Computed values

Experiment gives InGaO3 (β-Ga2O3 type, C2/m) a band gap of 3.3 eV (approximate). With PBE0, we obtain for hexagonal InGaO3 (at the r2SCAN geometry) a calculated direct band gap of 4.20 eV.
Calculations on Tb substituting for Ca (Tb_Ca) in CaY2S4 in #62 with DFT-HSE06 (remark: further charges may be stable; 4f levels left out) yield a (0/+) defect level above the top of the valence band of 2.43 eV and a (0/+) defect level below the bottom of the conduction band of 0.03 eV.
With DFT-r2SCAN, we obtain for MnFe3Ir12 in #123 a magnetic moment of 0.0 Bohr magnetons per atom.
With r²SCAN+rVV10 shifted to the HSE06 gap, we obtain for ordered K1.5Na0.5MgCl4 in #164 a n(0) of 1.56, an electronic dielectric constant of 2.45, a n at 589 nm of 1.58, an optical anisotropy Δn in the long-wavelength limit of 0.018, a birefringence value (Δn) at λ = 589 nm of 0.019 and a constringence of 50.